| Formula | Symmetry | Method | Result |
|---|---|---|---|
| LaPd2Sb | R-3m | revTPSS | unit-cell volume (hexagonal axes, Z = 3) 261.0 Å³ |
| Na₂FeSnS₄ | I4̄, #82 | r2SCAN meta-GGA | unit-cell volume 398.4 Å³; number of atoms in the cell 16 |
| Ta3Si4 | I4/mmm | optPBE-vdW | unit-cell volume (14 atoms) 218.6 Å³; volume per atom 15.62 Å³ |
| ZnHg3Se4 | P-43m | DFT (PBEsol) | unit-cell volume 216.6 Å³; number of formula units Z 1 |
| TaWN2 | Pmm2 | MACE-MPA-0 (machine-learned potential) | unit-cell volume 123.8 Å³; number of formula units Z 3 |
| Cd₃FeO₅ | P1, #1 | r2SCAN+U | unit-cell volume (9 atoms) 122.9 Å³; volume per atom 13.66 Å³ |
| CsCl-type NpAs | Pm-3m | DFT (PBEsol) | unit-cell volume (Z = 1) 40.45 Å³ |
| InSbTe3 | Immm | DFT (PBE) | unit-cell volume (Z = 4) 638.5 Å³ |
| Rb₂SrOsO₆ | Fm3̄m, #225 | DFT (PBEsol) | unit-cell volume 634.6 Å³; number of formula units Z 4; volume per atom 15.86 Å³ |
| AlBNAs | P3m1, #156 | rev-vdW-DF2 | unit-cell volume (8 atoms) 118.4 Å³; volume per atom 14.80 Å³ |
| In4GaAl3P8 | I-4m2 | PET-MAD-S 1.6+D3(BJ) (machine-learned potential) | unit-cell volume 723.7 Å³; number of atoms in the cell 32; volume per atom 22.62 Å³ |
| Ag4Cl3Br | Pm-3m | PET-MAD-S 1.6 (machine-learned potential) | unit-cell volume 177.4 Å³; number of formula units Z 1 |
| Li₂Mn₄Se₅ | I4̄, #82 | r2SCAN+rVV10 | unit-cell volume (Z = 2) 502.3 Å³; volume per atom 22.83 Å³ |
| Sc₃WN₅ | R3̄m, #166 | r2SCAN meta-GGA | unit-cell volume (hexagonal axes, 216 atoms) 2732 Å³ |
| cubic silver oxide | Pn3̄m, #224 | PET-MAD-S 1.6 (machine-learned potential) | unit-cell volume 108.1 Å³; number of atoms in the cell 6 |
| FeCoNi | P3m1, #156 | EAM (force field) | unit-cell volume (3 atoms) 33.50 Å³ |
| hexagonal Laves phase zirconium dialuminide | - | rev-vdW-DF2 | unit-cell volume (12 atoms) 210.6 Å³ |
| BaPtSn₂Si | I4mm, #107 | LDA+U | unit-cell volume 232.8 Å³; number of formula units Z 2 |
| CsAgSnF6 | P312 | r2SCAN meta-GGA | unit-cell volume 194.8 Å³; number of formula units Z 1 |
| Cr₂WCo₅ | Cmmm, #65 | SevenNet-0 (machine-learned potential) | unit-cell volume 184.2 Å³; number of atoms in the cell 16 |
| In₅Ge₃ | P3̄m1, #164 | r2SCAN meta-GGA | unit-cell volume (80 atoms) 2084 Å³ |
| Cu₂SiTe₃ | C222₁, #20 | r2SCAN meta-GGA | unit-cell volume 623.5 Å³; number of formula units Z 4 |
| TaS₂Cl₂ | C2/m, #12 | r2SCAN+rVV10 | unit-cell volume (Z = 4) 429.6 Å³ |
| CaTi(PO4)2 | P-3m1 | r2SCAN meta-GGA | unit-cell volume 146.8 Å³; number of formula units Z 1 |
| LiPt6Pd | P4/mmm | DFT (PBEsol) | unit-cell volume 115.3 Å³; number of formula units Z 1 |
| potassium cyanate (KOCN) | R3̄m, #166 | r2SCAN meta-GGA | unit-cell volume (hexagonal axes) 474.0 Å³; number of formula units Z 6; volume per atom 19.75 Å³ |
| MgZnCd2F8 | Immm | DFT (PBEsol) | unit-cell volume 318.6 Å³; number of formula units Z 2; volume per atom 13.28 Å³ |
| Cu₃ClI₂ | Imm2, #44 | PET-MAD-S 1.6 (machine-learned potential) | unit-cell volume (12 atoms) 292.8 Å³; volume per atom 24.40 Å³ |
| YAlN₂ | C2/m, #12 | PET-OMAD-S (machine-learned potential) | unit-cell volume (Z = 4) 220.0 Å³ |
| Cs₂Mg₂Po₃ | C2/m, #12 | r2SCAN+rVV10 | unit-cell volume 597.0 Å³; number of formula units Z 2 |
| ZrNbNO₃ | P2₁, #4 | DFT (PBEsol) | unit-cell volume 133.9 Å³; number of formula units Z 2 |
| WRh₄ | I4/mmm, #139 | HSE06 hybrid DFT | unit-cell volume 139.6 Å³; number of formula units Z 2 |